With MACE-MPA-0 (machine-learned potential), we obtain for Cd1 Hg1 Se2 Te2 Zn2 [#35] a cell volume V of 480.6 Å³, a number of formula units Z of 2 and a volume per atom of 30.04 Å³. With OFR2, we obtain for Ru3 V1 [#221] a cell volume V (4 atoms) of 53.41 Å³ and a volume per atom of 13.35 Å³. With DFT-PBEsol, we obtain for Ga2 Ge1 Li1 [#225] a cell volume V of 277.9 Å³ and a number of formula units Z of 4. With DFT-PBEsol, we obtain for Cs2InBiIBr5 [P1] a cell volume V of 406.3 Å³ and a number of formula units Z of 1. Calculations on Ca8Cr7VO32 [I222] with r2SCAN+U yield a cell volume V of 1315 Å³ and a number of formula units Z of 2. With SevenNet-0 (machine-learned potential), we obtain for Ru1 Si1 Ta1 [#46] a cell volume V of 532.6 Å³ and a number of formula units Z of 12. With DFT-r2SCAN, we obtain for Ga11 Hf4 Zn1 [#99] a cell volume V of 266.4 Å³ and a number of formula units Z of 1. Calculations on α-gallium(III) nitride with DFT-PBE yield a cell volume V of 47.06 Å³ and a number of atoms in the cell of 4. With r2SCAN+rVV10, we obtain for 6R-tantalum(IV) sulfide a cell volume V (hexagonal axes, Z = 6) of 348.3 Å³ and a volume per atom of 19.35 Å³. With DFT-r2SCAN, we obtain for BaSrSnTe3 [C2/m] a cell volume V (24 atoms) of 925.7 Å³ and a volume per atom of 38.57 Å³. With DFT-r2SCAN, we obtain for Ni1 O9 Os2 Sr3 [#164] a cell volume V (15 atoms) of 183.8 Å³. With r2SCAN+rVV10, we obtain for Tl2CeAs2O6 [C2/m] a cell volume V of 378.8 Å³, a number of atoms in the cell of 22 and a volume per atom of 17.22 Å³. With r2SCAN+rVV10, we obtain for Bi2 S2 Te1 [#160] a cell volume V (hexagonal axes) of 432.9 Å³, a number of formula units Z of 3 and a volume per atom of 28.86 Å³. Calculations on MgMnAl2O6 [R3] with r2SCAN+U yield a cell volume V (hexagonal axes, 30 atoms) of 269.7 Å³. Calculations on Pb4 S1 Se1 Te2 [#160] with DFT-HSE06 yield a cell volume V (hexagonal axes) of 849.7 Å³, a number of formula units Z of 3 and a volume per atom of 35.40 Å³. Calculations on Ca2 Ga3 Ge1 [#156] with r2SCAN+rVV10 yield a cell volume V of 134.2 Å³, a number of formula units Z of 1 and a volume per atom of 22.36 Å³.